First-principles data

monoclinic MgTlInCl4 in Cm by r2SCAN meta-GGA -> formation energy from the elements -1.54 eV per atom
trigonal NaLi2GdBi2 in P-3m1 by r2SCAN meta-GGA -> formation energy from the elements -0.77 eV per atom
RbSiH3 in P21/m by WC -> formation energy from the elements -0.22 eV per atom
orthorhombic ZrTeS4 in Pmn2_1 by r²SCAN+rVV10 -> formation energy from the elements -0.85 eV per atom
Sr2CaTe3 in P-3m1 by DFT (PBEsol) -> formation energy from the elements -1.70 eV per atom
tetragonal Ti2O3 in I-42d by r²SCAN+U -> formation energy from the elements -2.94 eV per atom; vs measured: Ti2O3 (R-3c): formation enthalpy = -3.1547 eV/atom
tetragonal MgPd2Ga in P4/mmm by SOGGA -> formation energy from the elements -0.70 eV per atom
monoclinic NaBa2NpO6 in C2/m by r2SCAN meta-GGA -> formation energy from the elements -2.92 eV per atom
tetragonal Ru2ZnGa2 in P4/mbm by r2SCAN meta-GGA -> formation energy from the elements -0.27 eV per atom
Cr0.75Ru0.25O2 in P4_2/mnm, chemically disordered alloy by r²SCAN+U -> formation energy from the elements -1.88 eV per atom
triclinic C10Br22 in P-1 by rVV10 (remark: doubtful: the cells may differ in a second way, such as a distortion that only some of them made, so their differences needn't come from the stated change) -> formation energy from the elements 0.11 eV per atom
monoclinic MnFeSe4 in C2/m by r²SCAN+rVV10 -> formation energy from the elements -0.46 eV per atom
rhombohedral CdZrF6 in R-3 by DFT (PBEsol) -> formation energy from the elements -3.16 eV per atom
tetragonal SrNiGaGe2 in I4mm by BEEF-vdW -> formation energy from the elements -0.45 eV per atom
tetragonal Zr3Al5 in I4/mmm by r2SCAN meta-GGA -> formation energy from the elements -0.50 eV per atom
cubic Ti6Ga2BC in Fm-3m by SCAN+rVV10 -> formation energy from the elements -0.62 eV per atom